DFT results

Be2 Pt1 Ta2 (P4/mbm)
functional: r2SCAN
magnetic moment per formula unit: 0.00 μB

Fe1 Ge1 Mn2 (F-43m)
functional: r2SCAN
remark: other calculations of this phase find no net moment
magnetic moment: 8.14 μB per formula unit